Computed values

compound	symmetry	method	energy above hull [meV/atom]	cohesive energy [eV/atom]	states at Fermi level [per eV per atom]	unenhanced Sommerfeld coefficient [mJ/(mol K²)]	density [g/cm³]
Ba3Ni(CN)3	P63/m, hexagonal	r²SCAN	0.0	5.46	0.20	4.7	4.29
CrFeAl2	Fm-3m, cubic	r²SCAN	52	4.02	0.44	4.12	5.23